LDA+SOC predicts that AsLa2Se in #123 has a volume of the unit cell (Z = 1) of 109.2 Å³ and a volume per atom of 27.31 Å³.